Calculated properties

At the r²SCAN level, SrTiO [P4/nmm] shows a volume of the conventional unit cell of 109.1 Å³ and a number of formula units Z of 2. According to HSEsol, Na3As [Fm-3m] has a volume of the conventional unit cell (16 atoms) of 349.9 Å³. According to r²SCAN, Fe<sub>4</sub>Ni<sub>15</sub>Ru [P4/mmm] has a volume of the conventional unit cell (20 atoms) of 220.2 Å³. According to GGA-PBEsol, Sc4AsTe4 [I4/m] has a volume of the conventional unit cell of 460.9 Å³ and a number of formula units Z of 2.